Computed values

According to r²SCAN, Nb3V8W (space group P3m1) (remark: metallic, and in good metals electrons carry most of the heat) has a B/G ratio of 3.15, a P-wave velocity VP of 6.04 km s⁻¹, a transverse wave speed cT of 2.85 km s⁻¹, an average elastic wave velocity vm of 3.21 km s⁻¹, a TD of 389 K and a lower limit of lattice thermal conductivity of 1.1 W/mK. At the r²SCAN level, trigonal SrCaCu2Sb2 (space group P-3m1, no. 164) shows a B/G ratio of 1.44, a P-wave velocity VP of 4.39 km s⁻¹, a transverse wave speed cT of 2.64 km s⁻¹, an average elastic wave velocity vm of 2.92 km s⁻¹, a TD of 298 K and a lower limit of lattice thermal conductivity of 0.63 W/mK. According to r2SCAN+rVV10, triclinic vanadium(V) chloride (VCl5) (space group P-1, no. 2) has a B/G ratio of 1.85, a P-wave velocity VP of 3.10 km s⁻¹, a transverse wave speed cT of 1.74 km s⁻¹, an average elastic wave velocity vm of 1.93 km s⁻¹, a TD of 201 K and a lower limit of lattice thermal conductivity of 0.45 W/mK. According to r²SCAN, TiVN2 (space group P4/mmm) (remark: metallic, and in good metals electrons carry most of the heat) has a B/G ratio of 1.44, a P-wave velocity VP of 9.80 km s⁻¹, a transverse wave speed cT of 5.89 km s⁻¹, an average elastic wave velocity vm of 6.52 km s⁻¹, a TD of 923 K and a lower limit of lattice thermal conductivity of 2.7 W/mK. At the r2SCAN+U level, GdVO3 (space group Pc) shows a B/G ratio of 2.12, a P-wave velocity VP of 5.51 km s⁻¹, a transverse wave speed cT of 2.96 km s⁻¹, an average elastic wave velocity vm of 3.31 km s⁻¹, a TD of 430 K and a lower limit of lattice thermal conductivity of 1.2 W/mK. According to r²SCAN, trigonal NiRhBi2 (space group P-3m1, no. 164) (remark: metallic, and in good metals electrons carry most of the heat) has a B/G ratio of 2.66, a P-wave velocity VP of 3.76 km s⁻¹, a transverse wave speed cT of 1.88 km s⁻¹, an average elastic wave velocity vm of 2.11 km s⁻¹, a TD of 231 K and a lower limit of lattice thermal conductivity of 0.56 W/mK. According to r2SCAN+rVV10, BaHfTe3 (space group Pnma) has a B/G ratio of 1.76, a P-wave velocity VP of 3.14 km s⁻¹, a transverse wave speed cT of 1.79 km s⁻¹, an average elastic wave velocity vm of 1.99 km s⁻¹, a TD of 184 K and a lower limit of lattice thermal conductivity of 0.36 W/mK. According to r²SCAN, K2Ru(NO)(NO2)2Cl3 (space group P21/m) has a B/G ratio of 2.43, a P-wave velocity VP of 3.13 km s⁻¹, a transverse wave speed cT of 1.61 km s⁻¹, an average elastic wave velocity vm of 1.81 km s⁻¹, a TD of 202 K and a lower limit of lattice thermal conductivity of 0.50 W/mK. According to r²SCAN, orthorhombic Ba7Al4Ge9 (space group Fmm2, no. 42) (remark: metallic, and in good metals electrons carry most of the heat) has a B/G ratio of 1.40, a P-wave velocity VP of 4.04 km s⁻¹, a transverse wave speed cT of 2.44 km s⁻¹, an average elastic wave velocity vm of 2.70 km s⁻¹, a TD of 261 K and a lower limit of lattice thermal conductivity of 0.52 W/mK. At the r²SCAN level, tetragonal Ca2Rh3CuAs4 (space group P-4m2, no. 115) (remark: metallic, and in good metals electrons carry most of the heat) shows a B/G ratio of 4.74, a P-wave velocity VP of 4.60 km s⁻¹, a transverse wave speed cT of 1.87 km s⁻¹, an average elastic wave velocity vm of 2.11 km s⁻¹, a TD of 240 K and a lower limit of lattice thermal conductivity of 0.67 W/mK. At the r2SCAN+rVV10 level, trigonal Na2ThAs2 (space group P-3m1, no. 164) shows a B/G ratio of 1.61, a P-wave velocity VP of 4.04 km s⁻¹, a transverse wave speed cT of 2.36 km s⁻¹, an average elastic wave velocity vm of 2.61 km s⁻¹, a TD of 262 K and a lower limit of lattice thermal conductivity of 0.55 W/mK. According to r²SCAN, BaSrAu2 (space group Amm2) (remark: metallic, and in good metals electrons carry most of the heat) has a B/G ratio of 2.35, a P-wave velocity VP of 2.69 km s⁻¹, a transverse wave speed cT of 1.40 km s⁻¹, an average elastic wave velocity vm of 1.57 km s⁻¹, a TD of 148 K and a lower limit of lattice thermal conductivity of 0.31 W/mK. According to r²SCAN, orthorhombic Zr3BBi (space group Cmcm, no. 63) (remark: metallic, and in good metals electrons carry most of the heat) has a B/G ratio of 1.62, a P-wave velocity VP of 5.16 km s⁻¹, a transverse wave speed cT of 3.00 km s⁻¹, an average elastic wave velocity vm of 3.33 km s⁻¹, a TD of 364 K and a lower limit of lattice thermal conductivity of 0.84 W/mK. At the r2SCAN+rVV10 level, rhombohedral La5BiAs4 (space group R-3m, no. 166) (remark: metallic, and in good metals electrons carry most of the heat) shows a B/G ratio of 1.69, a P-wave velocity VP of 4.30 km s⁻¹, a transverse wave speed cT of 2.47 km s⁻¹, an average elastic wave velocity vm of 2.75 km s⁻¹, a TD of 261 K and a lower limit of lattice thermal conductivity of 0.52 W/mK. According to r²SCAN, CsUO2(SeO3)Cl (space group P21/c) has a B/G ratio of 1.74, a P-wave velocity VP of 2.35 km s⁻¹, a transverse wave speed cT of 1.34 km s⁻¹, an average elastic wave velocity vm of 1.49 km s⁻¹, a TD of 158 K and a lower limit of lattice thermal conductivity of 0.36 W/mK. According to r2SCAN+rVV10, triclinic C10H6CoN6NaO8 (space group P-1, no. 2) has a B/G ratio of 2.12, a P-wave velocity VP of 4.42 km s⁻¹, a transverse wave speed cT of 2.38 km s⁻¹, an average elastic wave velocity vm of 2.66 km s⁻¹, a TD of 363 K and a lower limit of lattice thermal conductivity of 1.1 W/mK.